First-principles data

crystal; space group; system; method; remark; result
YRhP; P-6m2; -; r2SCAN; -; "interband ε2 (0.5 eV) 1.2; interband ε2 (0.75 eV) 32; interband ε2 (1 eV) 22; interband ε2 (1.25 eV) 18; interband ε2 (1.5 eV) 22; interband ε2 (2 eV) 13"
cubic Rh7Mg4Ge6; #229; -; r2SCAN; -; "reflectance (450 nm) 53 %; reflectance (550 nm) 51 %; reflectance (633 nm) 53 %; reflectance (650 nm) 52 %"
monoclinic Ca3P2 (calcium phosphide); #12; at 600 K; r2SCAN+rVV10; -; "frequency below which heat is carried in 100 nm grains (50%) 65 cm-1; frequency below which heat is carried in 100 nm grains (90%) 187 cm-1"
monoclinic Ca6TeSe5; #12; hole transport; HSE06 with spin–orbit coupling; -; "Seebeck coefficient at 900 K (doping 1e+18 per cm³) 624 μV/K; Seebeck coefficient at 900 K (doping 1e+19 per cm³) 427 μV/K; Seebeck coefficient at 900 K (doping 1e+20 per cm³) 235 μV/K; Seebeck coefficient at 900 K (doping 1e+21 per cm³) 83 μV/K"
trigonal Pu2O2S (plutonium(III) oxysulfide); #164; -; r2SCAN; -; "electron density of states mass 4.9 m_e; effective density of conduction states at 300 K 2.8e+20 per cm³; distance to the next conduction band of its spin 0.05 eV; hole mass 3.3 m_e; hole density of states mass 3.6 m_e; effective density of valence states at 300 K 1.7e+20 per cm³"
CsK2Te2; P21/m; -; r2SCAN+rVV10; -; "plasma frequency 1.86 eV; rms Fermi velocity 11.0 ×10⁵ m/s; resistivity times mean free path 169 ×10⁻¹⁶ Ω m²; lowest plasma frequency 0.22 eV; highest plasma frequency 3.20 eV; resistivity times mean free path along best axis 58.1 ×10⁻¹⁶ Ω m²"
monoclinic Hg2RbCl5; #11; -; r2SCAN+rVV10; -; "field gradient Vzz (Rb) 2.71 ×10²¹ V/m²; field gradient's asymmetry (Rb) 0.27; quadrupole coupling size (Rb) 8.74 MHz; highest NQR line (Rb) 4.42 MHz"
Ga5P3Se3; Pmm2; -; r2SCAN; signs depend on the cell's orientation; "ions' part of the Pockels coefficient (r51) -0.14 pm/V; ions' part of the Pockels coefficient (r13) -0.15 pm/V; ions' part of the Pockels coefficient (r42) 0.57 pm/V; ions' part of the Pockels coefficient (r23) 0.61 pm/V; ions' part of the Pockels coefficient (r33) 0.20 pm/V"